{"compound": "LuSe₅", "space_group": "Cmcm", "method": "rev-vdW-DF2", "volume of the conventional unit cell (Z = 4) [Å³]": 639.5, "volume per atom [Å³]": 26.64}
{"compound": "beta-lithium aluminum hydride", "method": "DFT (r2SCAN)", "cell volume V [Å³]": 214.3, "number of formula units Z": 4, "volume per atom [Å³]": 8.930}
{"compound": "AuInTe2", "space_group": "I-42d", "method": "DFT (r2SCAN)", "unit-cell volume (16 atoms) [Å³]": 533.7}
{"compound": "Li₂CdSiTe₄", "space_group": "I4̄2m", "method": "r2SCANh", "volume of the conventional unit cell [Å³]": 486.1, "number of atoms in the cell": 16}
{"compound": "copper selenite (CuSeO₃)", "space_group": "C2/m", "method": "r2SCAN+U+rVV10", "unit cell volume (20 atoms) [Å³]": 267.6}
{"compound": "ZnFe₃O₆", "space_group": "R3", "method": "r2SCAN+U", "unit-cell volume (hexagonal axes) [Å³]": 605.4, "number of atoms in the cell": 60, "volume per atom [Å³]": 10.09}
{"compound": "NiCuAl2", "space_group": "P4/mmm", "method": "DFT (r2SCAN)", "unit cell volume (4 atoms) [Å³]": 49.12, "volume per atom [Å³]": 12.28}
{"compound": "In₃AlSb₄", "space_group": "P4̄3m", "method": "r2SCAN+rVV10", "cell volume V [Å³]": 265.3, "number of formula units Z": 1}
{"compound": "NiCu", "space_group": "P3m1", "method": "PET-OMat-S (machine-learned potential)", "unit cell volume [Å³]": 44.89, "number of formula units Z": 2}
{"compound": "Ba₆ZrTe₃Se₅", "space_group": "Fmm2", "method": "SG4", "cell volume (60 atoms) [Å³]": 2274}
{"compound": "LaAl2Ge2", "space_group": "P-3m1", "method": "DFT (PBEsol)", "volume of the conventional unit cell [Å³]": 110.0, "number of formula units Z": 1}
{"compound": "RbIn₃I₄", "space_group": "Cmmm", "method": "DFT (PBEsol)", "volume of the unit cell (Z = 2) [Å³]": 668.5}
{"compound": "Ca4PdCuZn2", "space_group": "P-6m2", "method": "HSE06+D3(BJ)", "unit cell volume [Å³]": 212.8, "number of atoms in the cell": 8}
{"compound": "Na3TlPb4", "space_group": "I4122", "method": "DFT (r2SCAN)", "unit-cell volume (Z = 4) [Å³]": 912.6}
{"compound": "LaNbV2Se5", "space_group": "P1", "method": "r2SCAN+rVV10", "unit cell volume (Z = 4) [Å³]": 779.8}
{"compound": "LuMnZrF₉", "space_group": "P3m1", "method": "DFT (r2SCAN)", "unit cell volume (12 atoms) [Å³]": 218.0}
{"compound": "CoPdGe₂", "space_group": "Pmn2₁", "method": "DFT (LDA)", "unit cell volume [Å³]": 112.4, "number of atoms in the cell": 8}
{"compound": "ScFe2", "space_group": "Fd-3m", "method": "DFT (PBEsol)", "unit-cell volume (24 atoms) [Å³]": 320.2}
{"compound": "ScCu₂Ga₃", "space_group": "P6/mmm", "method": "DFT (r2SCAN)", "unit-cell volume [Å³]": 91.92, "number of atoms in the cell": 6, "volume per atom [Å³]": 15.32}
{"compound": "B1 indium nitride", "method": "LAK", "unit-cell volume (Z = 4) [Å³]": 104.3}
{"compound": "scandium monocarbide (ScC)", "space_group": "Pnma", "method": "DFT (r2SCAN)", "conventional cell volume [Å³]": 198.7, "number of formula units Z": 8, "volume per atom [Å³]": 12.42}
{"compound": "GeSi3C3Sn", "space_group": "Cm", "method": "DFT (r2SCAN)", "unit cell volume [Å³]": 221.6, "number of atoms in the cell": 16, "volume per atom [Å³]": 13.85}
{"compound": "Ti6TaAl5", "space_group": "Cmmm", "method": "DFT (r2SCAN)", "cell volume V [Å³]": 390.4, "number of formula units Z": 2}
{"compound": "TiPtPd₂", "space_group": "Cmcm", "method": "EAM (force field)", "volume of the conventional unit cell [Å³]": 249.7, "number of atoms in the cell": 16}